Simulation summary

Compound; Space group; Functional; Result
Ca3Zn2Ga; P4/mmm; HISS; "volume of the unit cell 152.2 Å³; number of atoms in the cell 6"
Cu2SnPS4F; P21; r2SCAN+rVV10; "cell volume V 675.4 Å³; number of atoms in the cell 36; volume per atom 18.76 Å³"
cobalt silicide (CoSi2); P4/mmm; PET-OMat-S (machine-learned potential); "unit cell volume 38.09 Å³; number of atoms in the cell 3; volume per atom 12.70 Å³"
D0a NbNi3; -; DFT (r2SCAN); "unit cell volume 96.43 Å³; number of atoms in the cell 8"